Calculated properties

L12 ScPd3 (space group Pm-3m); r²SCAN; volume of the conventional unit cell: 62.78 Å³; number of atoms in the cell: 4
CsNaO₈I₂ (space group R-3m, #166); SevenNet-l3i5+D3(BJ) (machine-learned potential); conventional cell volume (hexagonal axes): 668.6 Å³; number of atoms in the cell: 36
Ca₃Ga₂As₄ (space group C2/c, #15); r²SCAN; unit cell volume: 873.8 Å³; number of formula units Z: 4; volume per atom: 24.27 Å³
MgCr4O8 (space group R-3m); GGA-PBEsol; cell volume (hexagonal axes, Z = 3): 408.7 Å³; volume per atom: 10.48 Å³